Simulation summary

BaBr4Pb (P-1) / rVV10 / volume of the conventional unit cell 228.0 Å³ / number of atoms in the cell 6
CaPt2Sb2 (P4/nmm) / PET-MAD-S 1.6 (machine-learned potential) / volume of the conventional unit cell (10 atoms) 226.7 Å³
Ag4Cd2GeS4Se4Si (Amm2) / PET-OMat-S (machine-learned potential) / volume of the conventional unit cell 799.8 Å³ / number of formula units Z 2 / volume per atom 24.99 Å³
NaRhO2 (R-3m) / DFT-PBE / volume of the conventional unit cell (hexagonal axes) 165.5 Å³ / number of formula units Z 3 / volume per atom 13.79 Å³
As2Be (P21/c) / DFT-PBEsol / volume of the conventional unit cell (Z = 8) 455.9 Å³
KScF4 (potassium tetrafluoroscandate) (I-4m2) / SCAN / volume of the conventional unit cell 190.9 Å³ / number of formula units Z 2
Co3Ge3TaTi2 (Amm2) / PET-OMat-S (machine-learned potential) / volume of the conventional unit cell (Z = 2) 250.2 Å³ / volume per atom 13.90 Å³
KGaTe2 (I-42d) / BEEF-vdW / volume of the conventional unit cell 611.7 Å³ / number of formula units Z 4
AgCaNi (Imma) / DFT-r2SCAN / volume of the conventional unit cell 219.5 Å³ / number of formula units Z 4
AsB5N2P2 (Cm) / r2SCAN+SOC / volume of the conventional unit cell (20 atoms) 190.8 Å³
Ag2ClF (P4/mmm) / DFT (LDA) / volume of the conventional unit cell 65.85 Å³ / number of formula units Z 1 / volume per atom 16.46 Å³
herzenbergite (tin(II) sulfide) / optB86b-vdW / volume of the conventional unit cell 195.1 Å³ / number of formula units Z 4
CrB-type calcium monosilicide / DFT-PBE / volume of the conventional unit cell (8 atoms) 190.0 Å³
NiO6SrTe (P312) / r2SCAN+U / volume of the conventional unit cell 118.7 Å³ / number of formula units Z 1
Rh3Sn5Y2 (Ibam) / DFT-r2SCAN / volume of the conventional unit cell 866.0 Å³ / number of atoms in the cell 40
GaTiY (P4/nmm) / DFT (LDA) / volume of the conventional unit cell 121.4 Å³ / number of atoms in the cell 6 / volume per atom 20.23 Å³
O6Sr2TiZr (Fm-3m) / rigid-ion Morse (force field) / volume of the conventional unit cell 525.8 Å³ / number of atoms in the cell 40
pyrite-type nickel diarsenide (Pa-3) / DFT-PBE / volume of the conventional unit cell 194.8 Å³ / number of atoms in the cell 12
B2MgN4Si (I-42m) / DFT-r2SCAN / volume of the conventional unit cell 128.9 Å³ / number of formula units Z 2
TiMoNi (I4mm) / SevenNet-0 (machine-learned potential) / volume of the conventional unit cell 85.09 Å³ / number of formula units Z 2
Al2GaNP2 (Imm2) / r2SCAN-L / volume of the conventional unit cell (Z = 2) 200.6 Å³
V3B (Cmcm) / DFT-PBE / volume of the conventional unit cell (16 atoms) 181.0 Å³ / volume per atom 11.31 Å³
Ca2IrO4 (P-62m) / DFT-r2SCAN / volume of the conventional unit cell (21 atoms) 252.0 Å³
ReMoS4 (Amm2) / r2SCAN+D3(BJ) / volume of the conventional unit cell 215.7 Å³ / number of atoms in the cell 12
AgAuN4Te2 (P-1) / BEEF-vdW / volume of the conventional unit cell (8 atoms) 242.8 Å³
PtNi (R-3m) / CHGNet 0.3.0 (machine-learned potential) / volume of the conventional unit cell (hexagonal axes) 80.96 Å³ / number of formula units Z 3 / volume per atom 13.49 Å³
AlNb3TiW3 (R3) / DFT-PBEsol / volume of the conventional unit cell (hexagonal axes) 391.2 Å³ / number of formula units Z 3
FeSb2O6 (P312) / DFT-r2SCAN / volume of the conventional unit cell 102.1 Å³ / number of formula units Z 1
NbCo6Ge3Si3 (P6mm) / PET-OMat-S (machine-learned potential) / volume of the conventional unit cell (Z = 1) 162.2 Å³
Ag2CuAl5 (Cmmm) / MACE-MPA-0 (machine-learned potential) / volume of the conventional unit cell (Z = 2) 254.8 Å³ / volume per atom 15.93 Å³
Ga2AlNP2 (P3m1) / PBEsol+D3 / volume of the conventional unit cell 102.4 Å³ / number of formula units Z 1
LiNa14 (I4/m) / DFT-r2SCAN / volume of the conventional unit cell 1097 Å³ / number of atoms in the cell 30